AcAlOsO6 (P312, #149), 189Os Mössbauer spectrum
functional: r²SCAN
Os Mössbauer isomer shift with respect to the ¹⁸⁹Ir source: -1.02 mm/s

CaOsF6 (R-3, #148), 189Os Mössbauer spectrum
functional: r²SCAN
Os Mössbauer isomer shift with respect to the ¹⁸⁹Ir source: 1.60 mm/s

AgOs2F12 (P-1, #2), 189Os Mössbauer spectrum
functional: r2SCAN+rVV10
Os Mössbauer isomer shift with respect to the ¹⁸⁹Ir source: -0.06 mm/s

K2Os(NO)(NO2)2Cl3 (P21/m, #11), 189Os Mössbauer spectrum
functional: r²SCAN
Os Mössbauer isomer shift with respect to the ¹⁸⁹Ir source: 0.40 mm/s

Cs3KOs2O8 (P-3m1, #164), 189Os Mössbauer spectrum
functional: r²SCAN
Os Mössbauer isomer shift with respect to the ¹⁸⁹Ir source: -1.52 mm/s

SrOsO3 (Pnma), 189Os Mössbauer spectrum
functional: r²SCAN
Os Mössbauer isomer shift with respect to the ¹⁸⁹Ir source: 1.27 mm/s

BaOsH9 (P63/mmc, #194), 189Os Mössbauer spectrum
functional: r²SCAN
Os Mössbauer isomer shift with respect to the ¹⁸⁹Ir source: -0.73 mm/s

Ac2OsO6 (P21/c, #14), 189Os Mössbauer spectrum
functional: r²SCAN
Os Mössbauer isomer shift with respect to the ¹⁸⁹Ir source: -1.02 mm/s